Calculated properties

BaCo₆S₈ (R3̄) by HSE06 hybrid DFT => computed minimum direct band gap 0.94 eV
Cs3LiU2S6 (C2/m) by HSE06 hybrid DFT => computed minimum direct band gap 2.34 eV
YScO₃ (R3̄) by GW (G₀W₀@r2SCAN) => computed minimum direct band gap 7.02 eV, Z_VBM 0.77, quasiparticle weight at the conduction band minimum 0.82, bandgap calculated with spin–orbit coupling (SOC) 6.97 eV, computed lowest direct bandgap including spin-orbit interaction 7.01 eV; vs experiment: YScO3 (amorphous): band gap = 6.0 eV (film)
MgAl₂Se₂S₂ (R3̄m) by HSE06+D3 => computed minimum direct band gap 2.02 eV, bandgap calculated with spin–orbit coupling (SOC) 1.84 eV, mass per unit volume 3.38 g/cm³, ΔE vs. competing phases 102 meV per atom
BaCu(CO3)2 (P-1) by HSE06 hybrid DFT => computed minimum direct band gap 4.05 eV
perovskite DyGaO₃ by HSE06 hybrid DFT (remark: 4f levels left out) => computed minimum direct band gap 5.83 eV
Ac₂CuO₄ (I4/mmm) by HSE06 hybrid DFT => computed minimum direct band gap 2.11 eV, bandgap calculated with spin–orbit coupling (SOC) 1.74 eV
Rb3Sr2NpO6 (C2/m) by HSE06 hybrid DFT => computed minimum direct band gap 3.11 eV
RbLaO₂ (R3̄m) by HSE06 hybrid DFT => computed minimum direct band gap 4.85 eV, bandgap calculated with spin–orbit coupling (SOC) 4.75 eV, mass per unit volume 5.39 g/cm³, ΔE vs. competing phases -89 meV per atom
Zn4H2SCl4 (P3m1) by HSE06 hybrid DFT => computed minimum direct band gap 4.92 eV, mass per unit volume 2.74 g/cm³, ΔE vs. competing phases 29 meV per atom
Ba₂NpO₄ (I4/mmm) by HSE06 hybrid DFT => computed minimum direct band gap 2.71 eV
C₂₂H₂₇Cl₂NPb (C2) by HSE06 hybrid DFT => computed minimum direct band gap 5.22 eV, bandgap calculated with spin–orbit coupling (SOC) 5.13 eV, computed lowest direct bandgap including spin-orbit interaction 5.19 eV